{"compound": "LiNi2Ge", "space_group": "Immm", "method": "PBEsol+DMFT", "Sommerfeld constant [mJ/(mol K²)]": 6.860}